Simulation summary

Task: estimate the r²SCAN+D4 result for LiCd2GaS4 [I-42m].
Answer: cell volume V (16 atoms) 358.5 Å³ and volume per atom 22.41 Å³

Task: estimate the MS0 result for Si4CN3 [Cmmm].
Answer: cell volume V 145.3 Å³, number of atoms in the cell 16 and volume per atom 9.082 Å³

Q: What does DFT-r2SCAN give for CoCrMn14 [P4/mmm]?
A: The cell volume V (Z = 1) is 167.7 Å³ and the volume per atom is 10.48 Å³.

Task: estimate the r²SCAN+rVV10 result for CaVSb3 [Pbcm].
Answer: cell volume V 503.6 Å³ and number of formula units Z 4

Task: estimate the DFT-PBEsol result for wurtzite GaAs [P63mc].
Answer: cell volume V 90.66 Å³ and number of atoms in the cell 4

Task: estimate the DFT-HSE06 result for InZnCoHf [Imm2].
Answer: cell volume V 127.3 Å³, number of formula units Z 2 and volume per atom 15.91 Å³

Task: estimate the r²SCAN+rVV10 result for CuAg2Sn3Sb3 [R3].
Answer: cell volume V (hexagonal axes) 642.1 Å³ and number of formula units Z 3

Task: estimate the DFT-r2SCAN result for MoSnBaO6 [P-1].
Answer: cell volume V (54 atoms) 818.6 Å³

Q: What does DFT-HSE06 give for FeRe2O8 (iron(II) perrhenate) [C2/m]?
A: The cell volume V (22 atoms) is 389.0 Å³.

Task: estimate the DFT (LDA) result for In2Al2N2PAs [Pmm2].
Answer: cell volume V 138.3 Å³ and number of formula units Z 1

Task: estimate the r²SCAN+U result for MoSr2O4 [Immm].
Answer: cell volume V (14 atoms) 200.2 Å³

Task: estimate the DFT-PBEsol result for hcp nickel [P63/mmc].
Answer: cell volume V (2 atoms) 20.83 Å³ and volume per atom 10.42 Å³

Task: estimate the DFT-r2SCAN result for Np3CeLi4S8 [R-3m].
Answer: cell volume V (hexagonal axes) 1054 Å³ and number of formula units Z 3

Task: estimate the DFT-r2SCAN result for Cr4ZnSb4Te [P3m1].
Answer: cell volume V 449.6 Å³ and number of formula units Z 2

Q: What does r²SCAN+D3(BJ)-ATM give for BeTe (beryllium telluride) [F-43m]?
A: The cell volume V is 178.4 Å³ and the number of atoms in the cell is 8.

Task: estimate the DFT-r2SCAN result for FrDy2AlO5 [P212121].
Answer: cell volume V 532.1 Å³ and number of formula units Z 4